First-principles data

r²SCAN gives Bi2SiO5 (Cmc21) a Kurtz–Perry effective second-harmonic generation coefficient d_KP of 1.90 pm/V, a maximum SHG coefficient d for parallel pump and harmonic polarizations of 3.35 pm/V and a Miller's ratio of 0.042 pm/V.
r2SCAN with HSE06 band edges gives a tantalum contact on O-terminated diamond(110) (remark: this method failed its lab check) an electron injection barrier of 2.88 eV and a hole injection barrier of 2.42 eV.